First-principles data

TiRhAgSn (space group F-43m) / BLYP / volume of the conventional unit cell: 289.7 Å³ / number of formula units Z: 4
LaMnFeGe2 (space group I-4m2) / MACE-MPA-0 (machine-learned potential) / volume of the conventional unit cell (10 atoms): 181.6 Å³